DFT results

Calculations on Pbam PbZrO3 (100) with a Pnnm NiSb2 (110) overlayer with r2SCAN+rVV10 (remark: this method failed a lab check: work of separation) yield a work of interfacial separation of 0.65 J/m^2.
With r2SCAN+rVV10, we obtain for Rh (111)/Pd-terminated PdCoO2 (0001) a work of separation (WoS) of 4.53 J/m^2, a metal–substrate work of adhesion W_a (not exceeding 2σ_metal) of 4.53 J/m^2, an equilibrium wetting angle θ_eq of 46 ° and a vertical distance across the interface of 2.27 Å.
Calculations on NiAl(110) on BN(110) (zinc blende structure) with r2SCAN+rVV10 (remark: this method failed its lab check) yield a work of separation (WoS) of 1.42 J/m^2, a metal–substrate work of adhesion W_a (not exceeding 2σ_metal) of 1.42 J/m^2 and an equilibrium wetting angle θ_eq of 107 °.
With r2SCAN+rVV10, we obtain for P63/mmc MoTe2(0001) on I41/a BaAu2O4(100) a work of interfacial separation of 0.869 J/m^2, a minimum atom–atom distance between film and substrate of 2.00 Å and a dipole potential step across the interface of -0.115 eV.
Calculations on Ia-3 Y2O3 (110) with a Pm-3m LaAlO3 (110) overlayer with r2SCAN+rVV10 yield a work of interfacial separation of 1.63 J/m^2, a minimum atom–atom distance between film and substrate of 2.20 Å and a dipole potential step across the interface of 1.20 eV.
With r2SCAN+rVV10, we obtain for I-42d CuGaS2 (101) with a P6/mmm VB2 (10-11) overlayer (remark: this method failed a lab check: work of separation) a work of interfacial separation of 1.22 J/m^2.
Calculations on F-43m GaAs(110) on Fd-3m Si(110) with r2SCAN+rVV10 yield a work of interfacial separation of 2.58 J/m^2, a minimum atom–atom distance between film and substrate of 2.36 Å and a dipole potential step across the interface of -0.260 eV.
With r2SCAN+rVV10, we obtain for Fm-3m Rb2PtCl6 (111) with a Fm-3m Mg2Ge (111) overlayer a work of interfacial separation of 0.622 J/m^2 and a minimum atom–atom distance between film and substrate of 2.31 Å.
With r2SCAN+rVV10, we obtain for P-4m2 AlInP2(100) [zincblende (110)] on Cmc21 Sr2Nb2O7(010) a work of interfacial separation of 1.23 J/m^2, a minimum atom–atom distance between film and substrate of 1.88 Å and a dipole potential step across the interface of 1.97 eV.
With r2SCAN+rVV10, we obtain for P42/mnm NiF2 (101) with a R-3m MgB9N (0001) overlayer a work of interfacial separation of 1.49 J/m^2, a minimum atom–atom distance between film and substrate of 1.52 Å and a dipole potential step across the interface of -1.10 eV.
With r2SCAN+rVV10, we obtain for Ru(0001) on Sr-ended SrVO3(001) (cubic perovskite structure) a work of separation (WoS) of 1.25 J/m^2, a metal–substrate work of adhesion W_a (not exceeding 2σ_metal) of 1.25 J/m^2 and an equilibrium wetting angle θ_eq of 128 °.
Calculations on I23 Bi12GeO20(110) on Pca21 HfO2(110) with r2SCAN+rVV10 yield a work of interfacial separation of 1.72 J/m^2, a minimum atom–atom distance between film and substrate of 2.09 Å and a dipole potential step across the interface of -0.531 eV.